First-principles data

Q: What does r²SCAN give for the Ni(2p) photoemission peak of nickel digermanide (NiGe2) (Cmce) (reference: NiAl, in space group 221)?
A: The binding energy below the Fermi energy is 853.12 eV, the core-level shift is 0.32 eV, the initial-state core-level shift is 0.39 eV and the screening contribution to the core-level shift is -0.07 eV.

Task: estimate the PBEsol result for Nb4N3 (R-3m).
Answer: bulk modulus B 288 GPa

Task: estimate the r²SCAN+U+rVV10 result for O1-CoO2 (P-3m1) (at 300 K).
Answer: lattice contribution to the thermal conductivity 160 W/(m K), monoisotopic lattice thermal conductivity 160 W/(m K), phonon thermal conductivity κ_ph in grains of size 100 nm 69 W/(m K), thermal diffusivity due to phonons 56 mm²/s, C_V per unit volume 2.83 MJ/(m³ K) and specific-heat-weighted anharmonic phonon linewidth in percent of frequency 0.30

Q: What does SevenNet-0 (machine-learned potential) give for CaYB2Se6 (R-3)?
A: The volume is 26.9 Å^3/atom.

Task: estimate the r²SCAN result for Y6Pd2S (P21/c).
Answer: μ_Pd 0.03 μ_B

Task: estimate the r²SCAN result for β-lithium gallate.
Answer: bulk modulus B 95 GPa

Task: estimate the r²SCAN with HSE06 band edges result for a Tb vacancy (VTb) in Tb3WO6(BO3) (P63) (at the defect's most favorable μ limit) (remark: further charges may be stable).
Answer: ΔH_f (E_F = E_VBM + E_g/2) 3.82 eV

Task: estimate the r²SCAN result for CrNiPt (Imm2).
Answer: formation energy per atom -0.21 eV atom⁻¹

Q: What does r²SCAN+rVV10 give for Mg2InBi (P4/mmm)?
A: The L* is 85, the color coordinate a* is -2, the CIELAB b* (+ yellow, − blue) is -4 and the chroma C* is 5.

Task: estimate the PBE0+SOC result for monoclinic AlNbO4 (C2/m).
Answer: calculated band-gap energy 5.89 eV

Task: estimate the r²SCAN result for YRu2Ga2C (P4/mmm).
Answer: unscreened Drude plasma frequency ħω_p 4.07 eV, smallest principal Drude plasma energy ħω_p 3.98 eV, position of the lowest plasmon resonance 15.54 eV, plasmonic figure of merit −ε′/ε″ at 633 nm 0.11, solar absorptance α_s (opaque) 45 % and VLT (10 nm film) 33 %

Task: estimate the r²SCAN result for SrCuPS4 (I-4) (remark: signs depend on the cell's orientation).
Answer: nonlinear optical coefficient d31 -34.7 pm/V and nonlinear optical coefficient d14 -13.4 pm/V

Task: estimate the r²SCAN result for X2-Lu2SiO5 (C2/c).
Answer: magnetic moment per atom 0.00 μB/atom

Task: estimate the r²SCAN+U result for Ca5MnO6(201) surface (C2/m) (terminated by half a layer of Mn, with O beneath, from the bulk band edges).
Answer: surface electron affinity χ 0.26 eV

Q: What does r²SCAN give for Y6B (R-3) (spin-unpolarized)?
A: The volume is 30.8 Å^3/atom.

Task: estimate the r²SCAN+rVV10 result for P21/c Co2Al9(001) on P63cm YInO3(10-10).
Answer: minimum distance across the interface d_min 1.76 Å and interfacial dipole shift 1.64 eV